According to DFT-r2SCAN, the (001) surface plane of Zn3Cs4F10 (space group Cmce) (terminated by a half-occupied layer of F over Zn) has an out-of-plane displacement of outer fluorine atoms (positive away from the slab centre) of -0.28 angstrom.